Formula & Space group & Theory & Drude plasma energy ħΩ_p [eV] & RMS Fermi velocity [×10⁵ m/s] & Electrical resistivity times electron MFP [×10⁻¹⁶ Ω m²] & min. plasma freq. [eV] & Maximum Drude plasma frequency [eV] & ρλ along the most favorable axis [×10⁻¹⁶ Ω m²] \\
\hline
Y6Ga2Al & Immm & r2SCAN meta-GGA & 1.21 & 2.00 & 73.0 & 0.94 & 1.53 & 47.5 \\
orthorhombic Mg$_{14}$AlSb & Amm2 & r2SCAN meta-GGA & 4.87 & 7.68 & 16.7 & 4.64 & 5.17 & 15.1 \\
Ca2NiGa3 & Cm & r2SCAN meta-GGA & 3.80 & 5.50 & 20.2 & 2.75 & 4.32 & 15.1 \\
rhombohedral Sc$_{4}$AuZnGa$_{2}$ & R$\bar{3}$m & r2SCAN meta-GGA & 3.36 & 3.77 & 17.9 & 3.20 & 3.44 & 17.3 \\
tetragonal ZrTa$_{2}$Ir$_{9}$ & P4/mmm & r2SCAN meta-GGA & 5.01 & 5.84 & 12.6 & 4.59 & 5.20 & 11.7 \\
monoclinic Sr$_{3}$Ga$_{4}$Sn$_{2}$ & C2/m & r2SCAN meta-GGA & 2.78 & 5.60 & 37.3 & 2.40 & 3.04 & 30.0 \\
monoclinic La$_{2}$Mg$_{3}$Sn$_{2}$ & C2/m & r2SCAN meta-GGA & 2.69 & 3.37 & 25.0 & 2.24 & 3.12 & 18.9 \\
tetragonal Hf$_{2}$TiInB & P4/mmm & r2SCAN meta-GGA & 0.97 & 2.52 & 145 & 0.73 & 1.07 & 127 \\
orthorhombic ZrNiAl$_{4}$ & Cmcm & r2SCAN meta-GGA & 3.24 & 4.56 & 23.8 & 3.02 & 3.37 & 20.8 \\
monoclinic Pd$_{4}$Pt$_{3}$ & C2/m & r2SCAN meta-GGA & 5.21 & 3.56 & 7.43 & 4.29 & 6.47 & 5.49 \\
BaSn5 & Immm & r2SCAN meta-GGA & 5.60 & 9.31 & 16.2 & 3.51 & 6.45 & 12.6 \\
Sc7Pd2Te2 & Imm2 & r2SCAN meta-GGA & 2.01 & 2.04 & 27.3 & 0.83 & 3.20 & 11.3 \\